DFT results

TaFeSi (Pnma) / DFT (r2SCAN) / unit-cell volume (12 atoms) 163.6 Å³ / volume per atom 13.63 Å³
Ru12AlSi3 (ruthenium aluminum silicide) (P4/mmm, No. 123) / hybrid DFT (HSE06) / unit-cell volume 210.4 Å³ / number of formula units Z 1
CsKCuBrCl6 (I-4m2, No. 119) / MACE-MPA-0 (machine-learned potential) / unit-cell volume (20 atoms) 641.5 Å³
AlBN2 (P3m1, No. 156) / SevenNet-l3i5 (machine-learned potential) / unit-cell volume 33.39 Å³ / number of atoms in the cell 4
SrCd2Te2O7 (C2, No. 5) / DFT (r2SCAN) / unit-cell volume 374.2 Å³ / number of formula units Z 2 / volume per atom 15.59 Å³
NaAgS (sodium silver sulfide) (Cmme, No. 67) / DFT (r2SCAN) / unit-cell volume (12 atoms) 287.2 Å³ / volume per atom 23.93 Å³
BaLaI4 (barium lanthanum iodide) (C2/c, No. 15) / r2SCAN+rVV10 / unit-cell volume (24 atoms) 980.6 Å³ / volume per atom 40.86 Å³
Ir-Cu-Ni compound Ir4CuNi3 (Amm2, No. 38) / DFT (PBEsol) / unit-cell volume (16 atoms) 200.9 Å³
NaPbMoF6 (sodium lead molybdenum fluoride) (P-31c, No. 163) / r2SCAN+U / unit-cell volume (18 atoms) 288.5 Å³
Mg-Hf-Ni compound MgHfNi (P-62m, No. 189) / DFT (r2SCAN) / unit-cell volume (9 atoms) 151.1 Å³ / volume per atom 16.79 Å³
Ir-Ru compound IrRu7 (Fm-3m, No. 225) / DFT (PBEsol) / unit-cell volume (Z = 4) 429.8 Å³ / volume per atom 13.43 Å³
Ba-In-Ga compound BaIn2Ga (Amm2, No. 38) / DFT (PBEsol) / unit-cell volume (Z = 4) 439.2 Å³
Y2AlVO7 (yttrium aluminum vanadium oxide) (Cm, No. 8) / PET-OMat-S+D3(BJ) (machine-learned potential) / unit-cell volume 311.5 Å³ / number of formula units Z 2
Ti3VC4 (titanium vanadium carbide) (Pm-3m, No. 221) / DFT (r2SCAN) / unit-cell volume (8 atoms) 78.32 Å³ / volume per atom 9.790 Å³
NiW2O7 (nickel tungsten oxide) (P-1, No. 2) / r2SCAN+U+rVV10 / unit-cell volume 446.0 Å³ / number of atoms in the cell 40
SnTiO4 (tin titanium oxide) (Cc, No. 9) / DFT-LDA / unit-cell volume 566.2 Å³ / number of atoms in the cell 24 / volume per atom 23.59 Å³
Ti2VCN2 (Imm2, No. 44) / PET-OMAD-S (machine-learned potential) / unit-cell volume 110.0 Å³ / number of formula units Z 2 / volume per atom 9.166 Å³
Ba2ScZrO6 (Fm-3m) / MACE-MPA-0 (machine-learned potential) / unit-cell volume (40 atoms) 607.1 Å³
TiOF (P21/c) / DFT (r2SCAN) / unit-cell volume (12 atoms) 137.6 Å³ / volume per atom 11.47 Å³
Cd2Sc3InO8 (cadmium scandium indium oxide) (R-3m, No. 166) / r2SCAN+D3(BJ) / unit-cell volume (hexagonal axes) 551.4 Å³ / number of formula units Z 3
La16FeO16Se3S8 (Cm) / r2SCANh / unit-cell volume (88 atoms) 1817 Å³
ScAlB4 (scandium aluminum boride) (Pmmm, No. 47) / OFR2 / unit-cell volume 55.26 Å³ / number of formula units Z 1
Al8Sb3P5 (C2, No. 5) / SevenNet-0 (machine-learned potential) / unit-cell volume 782.5 Å³ / number of formula units Z 2
Rh (R-3m, No. 166) / DFT (PBEsol) / unit-cell volume (hexagonal axes, 9 atoms) 121.8 Å³
ScIn3O3 (scandium indium oxide) (P31m, No. 157) / DFT (r2SCAN) / unit-cell volume 474.0 Å³ / number of atoms in the cell 28
HgTe (mercury telluride) (P4_2/mnm, No. 136) / PET-OMat-S (machine-learned potential) / unit-cell volume 313.0 Å³ / number of formula units Z 4
RbGaH4 (rubidium gallium hydride) (F-43m, No. 216) / GAM / unit-cell volume (Z = 4) 451.9 Å³ / volume per atom 18.83 Å³
KH4WNS4 (I-4, No. 82) / r2SCAN+D3(BJ) / unit-cell volume (Z = 2) 428.5 Å³
Ga2PBr (R3m, No. 160) / PET-OMAD-S+D3(BJ) (machine-learned potential) / unit-cell volume (hexagonal axes) 290.9 Å³ / number of formula units Z 3 / volume per atom 24.24 Å³
Lu3CdN (lutetium cadmium nitride) (Pm-3m, No. 221) / DFT (r2SCAN) / unit-cell volume (5 atoms) 101.8 Å³
NbVO5 (P4/n) / DFT (r2SCAN) / unit-cell volume (14 atoms) 184.4 Å³
L10 PtPd / MACE-MPA-0 (machine-learned potential) / unit-cell volume (2 atoms) 31.39 Å³